DFT results

r2SCAN with HSE06 band edges predicts that the Li_Mg defect in magnesium aluminum titanium oxide MgAl₂TiO₆ (space group R3, #146) (remark: further charges may be stable) has a luminescence band width at 300 K for capture of an electron by the defect with charge 0 of 0.75 eV.
r2SCAN+U+rVV10 gives Ca₃Fe₂O₅Br₂ (space group I4/mmm, #139) an avg. Bader charge (Ca) of 1.60 e, an avg. Bader charge (Fe) of 1.83 e, an avg. Bader charge (O) of -1.38 e and an avg. Bader charge (Br) of -0.78 e.
r2SCAN + spin-orbit coupling predicts that V₃O₇(OH) (space group P2₁/m, #11) has a spin-orbit-induced spin splitting in the valence band of 0.00 meV, a linear-in-k valence-band spin-splitting parameter of 0.00 eV Å, a conduction-band spin splitting of 0.00 meV and a coefficient α of the linear-in-k spin splitting in the conduction band of 0.00 eV Å.
HSE06 predicts that BaAu₂ intermetallic (space group P6/mmm, #191) has a bulk elastic modulus of 45 GPa.
HSE06 + spin-orbit coupling predicts that free holes in barium phosphide BaP₃ (space group P2₁/c, #14) has a largest ratio of power factor to scattering time at 300 K of 21 ×10¹⁰ W/(m K² s), a largest ratio of power factor to scattering time at 600 K of 36 ×10¹⁰ W/(m K² s) and a largest ratio of power factor to scattering time at 900 K of 40 ×10¹⁰ W/(m K² s).
r²SCAN predicts that the yttrium copper germanide Y₂CuGe₆ (space group Amm2, #38) has a hyperbolic spectral bandwidth Δ(ħω) of 0.00 eV and an average interband ε₂ between 800 and 2500 nm of 51.
PET-OMat-S (machine-learned potential) predicts that the (11-20) surface of YbZn2As2 (space group P-3m1) (8.3 Å film) has a surface energy σ of 0.60 J m⁻².
r²SCAN gives PdCu₅Au₂ intermetallic (space group I4/mmm, #139) a bulk elastic modulus of 166 GPa.
HSE06 predicts that the zirconium silver phosphide Zr₆AgP₂ (space group P-62m, #189) has an electronic density of states near the Fermi level (within about 0.2 eV) of 0.622 states/eV per atom.
PBEsol predicts that the calcium neodymium ruthenium oxide Ca₂NdRuO₆ (space group Fm-3m, #225) (cell parameters taken from Ba₂NdRuO₆) (remark: doubtful) has a mean nearest-neighbour distance of 2.184 Å and an average Ca-site bond length (12 nearest neighbors) of 2.946 Å.
r²SCAN gives TiTaMnRu intermetallic (space group P4mm, #99) a density of states at the Fermi level of 0.21 per eV per atom.
HSE06 predicts that the francium gadolinium mercury sulfide FrGdHgS₃ (space group Cmcm, #63) has a calculated minimum direct energy gap of 2.93 eV and a calculated fundamental gap including spin–orbit effects of 2.90 eV.
r²SCAN predicts that the (110) surface of fergusonite YNbO4 (space group C2/c) (ending in YO over O) has a tensile surface stress τ averaged over in-plane directions of 1.4 N/m.
r²SCAN gives the potassium cadmium iridium oxide K₂Cd₂IrO₆ (space group C2/m, #12) an atomic volume of 15.5 A^3/atom.
r²SCAN gives perovskite zinc metagermanate (space group Pnma, #62) (absolute temperature 600 K) a median mean free path of heat carriers of 8.9 nm, a median group velocity of heat-carrying phonons of 3.5 km s⁻¹ and a median τ of heat-carrying phonons of 2.5 ps.
r²SCAN gives Si→Al substitution at the CoSi₂(001)/Si(001) interface (7-fold coordination model) (1.69×10¹⁴ cm⁻²) (remark: another sort of site lies lower; the contact is strongly strained; an idealized interface; this method failed its lab check) an energy change on moving the impurity from bulk silicon to the interface of -1.11 eV, a segregation energy from bulk CoSi₂ of -0.18 eV and a relative solute energy in bulk CoSi₂ (solute in bulk Si taken as zero) of -0.94 eV.